We ran r2SCAN on UPtGe (space group Imm2) and found that its volume of the conventional unit cell (12 atoms) is 240.6 Å³.
When NaCl (space group F-43m) is calculated with r2SCAN, the unit cell volume is 235.6 Å³ and the number of formula units Z is 4.
When Na2HgTe (space group Fm-3m) is calculated with LDA, the unit cell volume (Z = 4) is 397.6 Å³.
When Hf3Co2RuB3 (space group Amm2) is calculated with SevenNet-0 (machine-learned potential), the cell volume is 220.5 Å³ and the number of atoms in the cell is 18.